Task: estimate the LDA result for NaNCO (space group Cmcm).
Answer: unit cell volume 209.8 Å³ and number of formula units Z 4

Task: estimate the r2SCAN result for Sn4Ga3PdSr2 (space group P-4m2, no. 115).
Answer: cell volume 253.6 Å³, number of atoms in the cell 10 and volume per atom 25.36 Å³

Q: What does HSE12s+SOC give for AlIn4Hf5 (space group P4/mmm, no. 123)?
A: The cell volume is 209.9 Å³ and the number of formula units Z is 1.

Task: estimate the r2SCAN+U result for TiMn2O5 (space group Cmcm, no. 63).
Answer: cell volume (Z = 4) 371.2 Å³